DFT results

Hf4Fe3Co [Pmmm] was studied in SevenNet-l3i5 (machine-learned potential), where its volume of the unit cell equals 123.8 Å³, its number of formula units Z equals 1 and its volume per atom equals 15.47 Å³.
Within DFT (PBEsol), Cs2MgCdAs2 [P-4m2, No. 115] is found to have a volume of the unit cell of 181.4 Å³ and a number of formula units Z of 1.
Within revPBE, AgW [Pm-3m, No. 221] is found to have a volume of the unit cell of 33.67 Å³ and a number of atoms in the cell of 2.
Within hybrid DFT (HSE06), Ag2CuAsS4 [I-4] is found to have a volume of the unit cell (16 atoms) of 341.3 Å³.
Within DFT (r2SCAN), Y2AuGa3 [P3m1, No. 156] is found to have a volume of the unit cell of 124.4 Å³ and a number of atoms in the cell of 6.
ZrGeSi2O8 [C2, No. 5] was studied in PW91, where its volume of the unit cell (Z = 2) equals 383.9 Å³.
Within DFT (r2SCAN), Cu3GeO5 [P2/m, No. 10] is found to have a volume of the unit cell of 185.0 Å³ and a number of atoms in the cell of 18.
Within DFT (r2SCAN), ZnC2O4 [P21/c, No. 14] is found to have a volume of the unit cell (Z = 2) of 145.3 Å³.
Within PET-OMAD-S (machine-learned potential), ZrAuPb [P-6m2] is found to have a volume of the unit cell (6 atoms) of 127.9 Å³.
Within DFT (PBE), SnGe2STe2 [Cm, No. 8] is found to have a volume of the unit cell (12 atoms) of 331.9 Å³.
In2PbF4 [I4/mmm] was studied in r2SCAN+rVV10, where its volume of the unit cell equals 257.8 Å³ and its number of atoms in the cell equals 14.
Ru2Pt [C2/c, No. 15] was studied in DFT (r2SCAN), where its volume of the unit cell (12 atoms) equals 168.7 Å³.